{"formula": "rhombohedral MgVN2", "sg": "R-3m", "case": "(11-20) surface, film thickness 8.7 Å", "xc": "PBEsol+DMFT", "γ_el [mJ/(mol K²)]": 12.376}
{"formula": "tetragonal Ti2TaIr", "sg": "P4/mmm", "case": "(110) surface, film thickness 4.4 Å", "xc": "PBEsol+DMFT", "γ_el [mJ/(mol K²)]": 12.552}
{"formula": "orthorhombic Co2Ag3Cu3", "sg": "Amm2", "xc": "PBEsol+DMFT", "γ_el [mJ/(mol K²)]": 111.76}
{"formula": "tetragonal Ti5Fe4Ir", "sg": "P4/mmm", "xc": "PBEsol+DMFT", "γ_el [mJ/(mol K²)]": 26.78}